Calculated properties

Task: estimate the DFT (r2SCAN) result for VCoRuRh intermetallic (space group #47).
Answer: (ρλ)_max (worst transport axis) 15.9 ×10⁻¹⁶ Ω m²

Task: estimate the DFT (r2SCAN) result for MgPd12Ga3 intermetallic (space group #123).
Answer: (ρλ)_max (worst transport axis) 13.2 ×10⁻¹⁶ Ω m²